Calculated properties

formula & symmetry & system & theory & remark & HSE06-D4 adsorption energy of CO [eV] \\
\hline
ThPdSn & F$\bar{4}$3m & (1 0 0) surface plane, slab: large & the study of adsorption in HSE06+D4 (starting from r²SCAN's structures) & at this coverage & -1.47 \\